Ca6VO8 [Fm-3m, cubic] by r²SCAN+U (remark: the magnetic order is undecided) → largest atom-resolved magnetic moment 0.83 μB, saturation magnetisation μ_0M_s 0.06 T, energy advantage of parallel spin alignment over the best alternative arrangement 0.0 meV per magnetic atom
FeCuSb2 [P-3m1, trigonal] by r²SCAN+SOC → orbital moment μ_L of Fe for spins parallel to [0.50 1 −0.33] 0.086 μB, orbital magnetic moment of iron with spins along the a axis 0.073 μB
CrGeSbO6 [P4_2nm, tetragonal] by r²SCAN+U and HSE06 → centre of the most intense infrared absorption band 511 cm^-1, absolute infrared intensity of the most intense band 2423 km/mol, summed IR intensity ΣI_IR 7408 km/mol, highest longitudinal-optic (LO) polar mode frequency 808 cm^-1
chalcopyrite AgAlS2(101) surface, outermost layer S, subsurface Al and, on the other side, outermost layer Ag, subsurface S by r2SCAN meta-GGA → mean surface energy γ 0.54 J/m², filled surface-state position with respect to the VB maximum 0.20 eV, azimuthally averaged mean surface stress (tensile > 0) -0.1 N/m
SrLaAu2P2 [P-3m1, trigonal], same cell size and shape as SrLaPt2P2 by DFT (PBEsol) → frequency of the lowest Γ-point optical mode (negative values denote imaginary frequencies) 51.60 cm^-1
berlinite (AlPO4) [P3121], interstitial H, in the growth that favours it most by r²SCAN with HSE06 band edges → formation energy in the +1 charge state with the Fermi level at the valence band maximum -1.94 eV, formation energy in the 0 charge state with the Fermi level at the valence band maximum 3.31 eV, formation energy in the -1 charge state with the Fermi level at the valence band maximum 7.83 eV
NbPd2Zn3 [P4/mmm, tetragonal] by r2SCAN meta-GGA → plasma frequency ω_p 4.89 eV, r.m.s. Fermi speed 6.85 ×10⁵ m/s, ρλ 15.0 ×10⁻¹⁶ Ω m², lowest free-carrier plasma energy 4.32 eV, plasma frequency along the direction where it is highest 5.15 eV, resistivity × MFP along the best axis 13.2 ×10⁻¹⁶ Ω m²
BaIr2P2 [P3_221, trigonal] by r²SCAN shifted to the HSE06 gap → long-wavelength limit of the optical refractive index n_∞ 5.77, electronic contribution to the dielectric constant 33.3, index of refraction at 589 nm 4.02, long-wavelength birefringence 0.590, Δn(589 nm) 1.393, direct optical absorption onset E_onset at 1 μm⁻¹ 0.50 eV
ZrPd2P2 [I4/mmm] by r2SCAN meta-GGA → net magnetic moment μ 0.00 μB per atom
ScFe3B2(30-31) surface [P6/mmm, hexagonal] by r2SCAN meta-GGA → specific surface energy 2.66 J/m²
Pb3SnHg2Te6 [Cmmm, orthorhombic] by r2SCAN meta-GGA → ΔE_f -0.29 eV atom⁻¹
hexagonal Y2O2S by r²SCAN+rVV10 → volume 16.3 Å^3/atom
SrLaAgGe [F-43m, cubic] by r2SCAN meta-GGA → L* 80, color coordinate a* -5, CIELAB b* -6, C*_ab 8
YPd2Au3 [Imm2, orthorhombic] by r2SCAN meta-GGA → 4d-projected electron count per Y site in the occupied bands 2.0, occupied Y 4d band centre relative to E_F -3.20 eV, 4d-projected electron count per Pd site in the occupied bands 9.4, occupied Pd 4d band centre relative to E_F -2.77 eV, 5d-projected electron count per Au site in the occupied bands 9.7, occupied Au 5d band centre relative to E_F -4.64 eV
SrAl2Cl8 [P2/c, monoclinic] by r²SCAN+rVV10 → phonon cut-off frequency ν_max 544 cm^-1, maximum ω_LO(Γ) 544 cm^-1, centroid of the phonon DOS 201 cm^-1, Θ_D from the first moment of the phonon DOS 385 K, largest gap in the phonon spectrum 128 cm^-1, vibrational zero-point energy 37.3 meV per atom
CuAl2Cr3Se8 [R3m, rhombohedral] by r²SCAN and PBEsol+U (remark: signs depend on the cell's orientation) → e15 0.05 C/m², e22 0.04 C/m², e31 0.07 C/m², e33 -0.10 C/m²
Rb5As2Br2 [Cmce, orthorhombic] by r²SCAN+rVV10 → E_above_hull 10 meV per atom, cohesive energy E_c 2.64 eV atom⁻¹, density ρ 3.65 g/cm^3
Li3MoCl6 [P-31c, trigonal] by r²SCAN+U shifted to the HSE06 gap → long-wavelength limit of the optical refractive index n_∞ 1.85, electronic contribution to the dielectric constant 3.41, index of refraction at 589 nm 1.89, long-wavelength birefringence 0.018, Δn(589 nm) 0.021, ν_d 29
RbLiCu2(SO4)2(OH)·H2O [Cm, monoclinic] by r²SCAN shifted to the HSE06 gap → calculated excess of the optical onset over the energy gap 0.07 eV, direct optical absorption onset E_onset at 10 μm⁻¹ 0.83 eV, α_direct at λ = 589 nm 0.14 per μm, maximum theoretical PV efficiency for a 0.5-micrometer-thick absorber (direct absorption only) 9.1 %
Ag3AuSeS [I213], interstitial H, in the growth that favours it most by r²SCAN with HSE06 band edges → formation energy in the +1 charge state with the Fermi level at the valence band maximum 0.68 eV, formation energy in the 0 charge state with the Fermi level at the valence band maximum 1.68 eV, formation energy in the -1 charge state with the Fermi level at the valence band maximum 3.03 eV
Ge6SSe3Te2 [P3m1, trigonal] by HSE06 hybrid DFT → ΔE_f -0.11 eV atom⁻¹
ZnGa2SiAs4 [I-42m], Li on Zn's site, in the growth that favours it most by r²SCAN with HSE06 band edges → formation energy (E_F = E_g/2) 0.10 eV
Li3Cd2RhO6 [C2/m, monoclinic] by r2SCAN meta-GGA → N(E_F) 0.21 per eV per atom
Al3SbTe3 [Pmm2, orthorhombic], temperature: 300 by r²SCAN+rVV10 → phonon thermal conductivity κ_ph in the direction where it is highest, from the Boltzmann equation with r2SCAN at 300 K 10.78 W m⁻¹ K⁻¹, isotope-pure κ_ph at T = 300 K, averaged over directions (BTE, r2SCAN) 7.25 W m⁻¹ K⁻¹, τ_4ph⁻¹/τ_tot⁻¹ for heat-carrying modes (r2SCAN-BTE, T = 300 K) 16.0 %, cutoff MFP giving half of the total lattice thermal conductivity at 300 K by the BTE with the r2SCAN meta-GGA 43.0 nm, lattice thermal conductivity along the a axis at 300 K from the Boltzmann transport equation with r2SCAN 10.78 W m⁻¹ K⁻¹, BTE-calculated b-direction phonon thermal conductivity κ_ph at 300 K in r2SCAN 5.31 W m⁻¹ K⁻¹
non-crystalline Se-Sb-Ge (23 at.% Sb and 15 at.% Ge, balance Se) by r²SCAN+rVV10 (remark: a learned potential made the glass) → density ρ 4.731 g/cm^3, modulus of elasticity 17.5 GPa, mean coordination number 2.55, mean bond length ⟨d⟩ 2.518 Å, ΔE_f -0.200 eV atom⁻¹
CaNi4B [P6/mmm, hexagonal] by PBEsol+DMFT at 600 K with a fixed double counting, paramagnetic → PM-state E_gap (DMFT) 0.0 eV, m*/m_band (DMFT) 1.55, DMFT electronic specific heat coefficient per formula unit 9.0 mJ/(mol K²), maximum root-mean-square z component of the instantaneous local moment in DMFT 1.00 μB, DMFT long-time local moment along one axis in the paramagnetic state, maximum over sites 0.26 μB
NaLi4ReO6 [C2/m, monoclinic] by r2SCAN meta-GGA → electron effective mass m* along a direction tilted 8° from the reciprocal axis a* 1.9 m_e, m_e*[010] 2.1 m_e, conduction-band effective mass at 8° from the c axis 5.0 m_e
Hf4C2AsSe [P-6m2, hexagonal] by r2SCAN meta-GGA → minimum hafnium–carbon bond distance d_min 2.31 Å, minimum hafnium–arsenic bond distance d_min 2.72 Å, minimum hafnium–selenium bond distance d_min 2.77 Å
Ti3Ni4Sb4 [I-42m] by r2SCAN meta-GGA → static dielectric constant ε_0 25.1
Ca2HoTaO6 [P21/c] by r2SCAN meta-GGA → density ρ 6.68 g/cm^3, E_compound − E_competing phases -1 meV per atom
Sr2Pd4Zn3Sn [P-4m2, tetragonal] by r2SCAN meta-GGA → electric field gradient (EFG) V_zz at strontium nuclei 1.09 ×10²¹ V/m², electric field gradient asymmetry η at the strontium nucleus 0.96, Sr quadrupolar coupling constant C_Q (absolute value) 8.01 MHz, position of the highest-frequency peak in the strontium NQR spectrum 1.23 MHz, electric field gradient (EFG) V_zz at tin nuclei -7.41 ×10²¹ V/m², electric field gradient asymmetry η at the tin nucleus 0.00
YSc3Pd8Cu4 [Immm, orthorhombic], under uniaxial strain of +1.5% in the [001] direction by WC → DOS within ~0.4 eV of E_F 0.323 states/eV per atom